At the DFT (r2SCAN) level, NiAuBi2 intermetallic (P-3m1) shows an absorptive part of the interband relative permittivity at 3 eV of 14 and an absorptive part of the interband relative permittivity at 5 eV of 6.0.

According to DFT (r2SCAN), Sc2IrZn intermetallic (Fm-3m) has an absorptive part of the interband relative permittivity at 0.5 eV of 43, an absorptive part of the interband relative permittivity at 0.75 eV of 43, an absorptive part of the interband relative permittivity at 1 eV of 27, an absorptive part of the interband relative permittivity at 1.25 eV of 18, an absorptive part of the interband relative permittivity at 1.5 eV of 12 and an absorptive part of the interband relative permittivity at 2 eV of 8.4.

At the DFT (r2SCAN) level, FeCoRuAl intermetallic (F-43m) shows an absorptive part of the interband relative permittivity at 3 eV of 22 and an absorptive part of the interband relative permittivity at 5 eV of 7.1.

According to DFT (r2SCAN), CaTa4Se8 (calcium tantalum selenide) (R-3m) has an absorptive part of the interband relative permittivity at 3 eV of 2.6 and an absorptive part of the interband relative permittivity at 5 eV of 8.2.